Crystal & Space group & Theory & Result \\
\hline
W$_5$Ta & P4/mmm & SG4 & cell volume V (6 atoms) 96.14 Å³ \\
HfSnS3Se & Pm & r²SCAN+D3(BJ) & cell volume V (Z = 1) 141.4 Å³ \\
BaFeSeO6 & P312 & PET-OMat-S+D3(BJ) (machine-learned potential) & cell volume V (Z = 1) 128.0 Å³ \\
copper ferrite & P$\bar{1}$ & r²SCAN+U & cell volume V 76.09 Å³; number of atoms in the cell 7; volume per atom 10.87 Å³ \\
tantalum diarsenide & C2/m & CHGNet 0.3.0 (machine-learned potential) & cell volume V 221.5 Å³; number of formula units Z 4 \\
Ba$_3$In$_2$As$_4$ & C2/m & DFT (PBEsol) & cell volume V 542.8 Å³; number of atoms in the cell 18 \\
SnPbSi$_2$O$_8$ & Imm2 & DFT (PBEsol) & cell volume V (Z = 2) 251.5 Å³ \\
zinc-blende indium phosphide & - & GFN1-xTB (tight binding) & cell volume V 213.3 Å³; number of atoms in the cell 8 \\
MgSnO2 & Pmc21 & DFT (PBEsol) & cell volume V (Z = 2) 135.1 Å³ \\
Zr$_2$TaNbGe$_2$ & Immm & r²SCAN+SOC & cell volume V 223.4 Å³; number of formula units Z 2 \\
V$_3$Rh$_2$Pt & P4/mmm & SevenNet-0 (machine-learned potential) & cell volume V (6 atoms) 83.64 Å³ \\
C54 titanium digermanide & - & DFT (PBEsol) & cell volume V 372.1 Å³; number of atoms in the cell 24 \\